DFT results

| Crystal | Space group | Method | Remark | Result |
|---|---|---|---|---|
| monoclinic CuAgHgSnSe2Te2 | C2 | HSE06 | - | volume of the unit cell (16 atoms) 469.3 Å³ |
| rocksalt ScS | - | PBEsol | - | volume of the unit cell (8 atoms) 136.2 Å³ |
| monoclinic GeCO4 | Cc | PBE | - | volume of the unit cell 303.1 Å³; number of formula units Z 4; volume per atom 12.63 Å³ |
| hexagonal MoGe2 | P6222 | PBEsol | - | volume of the unit cell (Z = 3) 133.5 Å³ |
| KAgO2 | P21/c | MACE-MPA-0 (machine-learned potential) | - | volume of the unit cell (Z = 2) 131.3 Å³ |
| monoclinic Al2In2BP5 | Cm | r²SCAN | - | volume of the unit cell (20 atoms) 406.0 Å³; volume per atom 20.30 Å³ |
| rhombohedral ordered GaP0.6Sb0.4 | R3m | PBEsol0 | - | volume of the unit cell (hexagonal axes, 30 atoms) 688.1 Å³; volume per atom 22.94 Å³ |
| monoclinic Au4Pb2As3Sb | Cm | PBEsol | - | volume of the unit cell 512.1 Å³; number of formula units Z 2; volume per atom 25.60 Å³ |
| monoclinic NH4InSeS | C2 | r²SCAN+rVV10 | - | volume of the unit cell (Z = 4) 499.8 Å³ |
| hexagonal WMoSeS3 | P-6m2 | r²SCAN+rVV10 | - | volume of the unit cell 224.4 Å³; number of atoms in the cell 12 |
| tetragonal Li2SrTa2Te7 | I4/mmm | PBEsol | - | volume of the unit cell 652.2 Å³; number of atoms in the cell 24 |
| cubic Au | Fm-3m | LDA | - | volume of the unit cell 67.61 Å³; number of atoms in the cell 4 |
| monoclinic BaTa2S6 | C2/m | PET-OMat-S (machine-learned potential) | - | volume of the unit cell 496.9 Å³; number of formula units Z 2 |
| Mg16WAl12 | R3m | r²SCAN | - | volume of the unit cell (hexagonal axes, Z = 3) 1676 Å³ |
| Zr3Ge2 | P4/mbm | r²SCAN | - | volume of the unit cell 195.0 Å³; number of formula units Z 2; volume per atom 19.50 Å³ |
| monoclinic MnAu6Zn | C2/m | r²SCAN | - | volume of the unit cell (Z = 2) 269.1 Å³; volume per atom 16.82 Å³ |
| monoclinic CeIn2GaCl6 | P21/c | r²SCAN+U | - | volume of the unit cell 628.8 Å³; number of formula units Z 2; volume per atom 31.44 Å³ |
| monoclinic Cs2PuO2Cl4 | C2/m | r²SCAN+U | - | volume of the unit cell (Z = 2) 539.3 Å³; volume per atom 29.96 Å³ |
| Gd3ScO | Pm-3m | PBEsol | not the ground state | volume of the unit cell 112.5 Å³; number of atoms in the cell 5 |
| monoclinic GaAl3As2BiSb | Cm | LDA | - | volume of the unit cell (16 atoms) 411.4 Å³; volume per atom 25.71 Å³ |
| tetragonal TiMo2In | P42/mmc | r²SCAN | - | volume of the unit cell 135.0 Å³; number of formula units Z 2; volume per atom 16.88 Å³ |
| tetragonal RbYO2 | I-42d | r²SCAN | - | volume of the unit cell (Z = 4) 349.4 Å³; volume per atom 21.84 Å³ |
| tetragonal Ta4CoNi | P4/mcc | r²SCAN | - | volume of the unit cell 184.6 Å³; number of atoms in the cell 12 |
| monoclinic Pb2HfRuO6 | C2/m | SevenNet-0 (machine-learned potential) | - | volume of the unit cell (Z = 2) 267.2 Å³ |
| rhombohedral CuZnSn2O6 | R3 | SevenNet-0 (machine-learned potential) | - | volume of the unit cell (hexagonal axes) 353.7 Å³; number of formula units Z 3; volume per atom 11.79 Å³ |
| tetragonal BaRh2B2C | I4/mmm | PBE | - | volume of the unit cell 166.3 Å³; number of formula units Z 2 |
| CI3F3Ge | C2/m | r²SCAN+D3(BJ) | - | volume of the unit cell 938.8 Å³; number of formula units Z 4; volume per atom 29.34 Å³ |
| zinc-blende CdSe | F-43m | PET-OMat-S (machine-learned potential) | - | volume of the unit cell 239.2 Å³; number of atoms in the cell 8 |
| orthorhombic ordered Sn0.5Ge0.5Te | Pmn21 | rVV10 | - | volume of the unit cell (8 atoms) 256.0 Å³ |
| triclinic Li12Mn2O9 | P1 | r²SCAN+U | - | volume of the unit cell 223.8 Å³; number of atoms in the cell 23; volume per atom 9.730 Å³ |
| monoclinic GeBiTe2 | C2/m | PET-OMAD-S (machine-learned potential) | doubtful: it relaxed to a cell whose proportions differ from the given one's by over 8% | volume of the unit cell (Z = 8) 933.3 Å³ |
| IrAu3 | I4/mmm | PBEsol | - | volume of the unit cell 129.8 Å³; number of atoms in the cell 8 |